DFT results

Cu₅Cs₃O₄ (space group P2₁/c) by r²SCAN -> energy separation ΔE to the next valence band 0.00 eV
K2RuONBr5 (space group Pnma) by r2SCAN+rVV10 -> energy separation ΔE to the next valence band 0.00 eV
SrHfP₂O₈ (space group C2/m) by r²SCAN -> energy separation ΔE to the next valence band 0.13 eV
BaPrSn2S6 (space group Pmc21) by r²SCAN -> energy separation ΔE to the next valence band 0.00 eV
NaYCO₃F₂ (space group Pnma) by r²SCAN -> energy separation ΔE to the next valence band 0.00 eV
NaYB₄H₁₆ (space group Cmcm) by r²SCAN -> energy separation ΔE to the next valence band 0.00 eV
Mg3Te4O11 (space group P-1) by r²SCAN -> energy separation ΔE to the next valence band 0.01 eV
TaBaFrS₄ (space group P2₁/m) by r2SCAN+rVV10 -> energy separation ΔE to the next valence band 0.06 eV
Pt₂NiS₄ (space group Fd3̄m) by r²SCAN -> energy separation ΔE to the next valence band 0.00 eV
Hg₂PbO₄ (space group C2/m) by r²SCAN -> energy separation ΔE to the next valence band 0.24 eV
C₂H₁₀F₇N₂Ta (space group C2/c) by r2SCAN+rVV10 -> energy separation ΔE to the next valence band 0.00 eV
BaTe (space group P6₃/mmc) by r2SCAN+rVV10 -> energy separation ΔE to the next valence band 0.00 eV
VAg₃O₄ (space group Pmn2₁) by r²SCAN -> energy separation ΔE to the next valence band 0.03 eV
ScAgBaSe₃ (space group Pnma) by r2SCAN+rVV10 -> energy separation ΔE to the next valence band 0.03 eV
C₃₄H₃₀O₈ (space group P1̄) by r2SCAN+rVV10 -> energy separation ΔE to the next valence band 0.69 eV
Sc₃AsO₇ (space group C222₁) by r²SCAN -> energy separation ΔE to the next valence band 0.39 eV
InScTl₂O₆ (space group R3) by r²SCAN -> energy separation ΔE to the next valence band 0.00 eV
ZnGe(PO4)2 (space group C2/m) by r²SCAN -> energy separation ΔE to the next valence band 0.55 eV
Sr2AlSbTe5 (space group Cmc21) by r2SCAN+rVV10 -> energy separation ΔE to the next valence band 0.32 eV
RhLuO₃ (space group Pnma) by r²SCAN -> energy separation ΔE to the next valence band 0.00 eV
TaLi₂O₃ (space group Fddd) by r²SCAN -> energy separation ΔE to the next valence band 0.30 eV
CuKRb₄Sb₂ (space group R3̄m) by r2SCAN+rVV10 -> energy separation ΔE to the next valence band 0.01 eV
K₃BN₂ (space group R3̄c) by r²SCAN -> energy separation ΔE to the next valence band 0.00 eV
Sr2CaMoO6 (space group Pmmn) by r²SCAN -> energy separation ΔE to the next valence band 0.00 eV
Ti₂LiNa₃Se₆ (space group C2/m) by r²SCAN -> energy separation ΔE to the next valence band 0.00 eV
C₁₂H₉F₆N₄P (space group P2₁) by r2SCAN+rVV10 -> energy separation ΔE to the next valence band 0.00 eV
Rb2PmBiS4 (space group P2/m) by r2SCAN+rVV10 -> energy separation ΔE to the next valence band 0.52 eV
Cd₂Rb₃Br₃Cl₄ (space group Immm) by r2SCAN+rVV10 -> energy separation ΔE to the next valence band 0.00 eV
C₂₄H₂₀BRb (space group I4̄2m) by r2SCAN+rVV10 -> energy separation ΔE to the next valence band 0.00 eV
Zn₂MgO₃ (space group P3̄m1) by r²SCAN -> energy separation ΔE to the next valence band 0.00 eV
La2Al2GeS8 (space group Cmc21) by r²SCAN -> energy separation ΔE to the next valence band 0.33 eV
Na2(NH3)8P3H3 (space group P21/m) by r2SCAN+rVV10 -> energy separation ΔE to the next valence band 0.01 eV